{"formula": "Al1 Mo2 N3 Ti3(001) slab", "sg": "P4/mmm", "xc": "r2SCAN meta-GGA", "surface energy [J/m2]": 1.56}
{"formula": "B2 K1 O6 Sb1(10-1) slab", "sg": "Cc", "xc": "r2SCAN meta-GGA", "remark": "may be polar", "surface energy [J/m2]": 0.85}
{"formula": "O7 Rb2 Se2(110) slab", "sg": "C2/c", "xc": "r2SCAN meta-GGA", "surface energy [J/m2]": 0.21}
{"formula": "Al2 Ga2 Ge1 Sb2 Te1(110) slab", "sg": "C2", "xc": "r2SCAN+rVV10", "surface energy [J/m2]": 0.81}
{"formula": "Nb9VO25", "sg": "I-4", "case": "(100) surface, ending in half a plane of O over NbO2", "xc": "r2SCAN meta-GGA", "surface energy [J/m2]": 0.95}
{"formula": "Ca3 Ge1 N3(2-1-13) slab", "sg": "R-3", "xc": "r2SCAN meta-GGA", "surface energy [J/m2]": 1.12}
{"formula": "Al2 Cr2 Mn1 Mo1(100) slab", "sg": "P4mm", "case": "terminated by half a layer of CrMnAl over MoCrAl", "xc": "r2SCAN meta-GGA", "surface energy [J/m2]": 2.22}
{"formula": "Ag1 Ba1 Mg1(100) slab", "sg": "P4/nmm", "case": "d_slab = 7.0 Å", "xc": "HSE12s", "remark": "doubtful: it includes the strain energy of another functional's geometry", "surface energy [J/m2]": 0.50}